## cubic SnGe (space group F-43m, #216)
GGA-PBEsol results
unit cell volume: 228.8 Å³
number of formula units Z: 4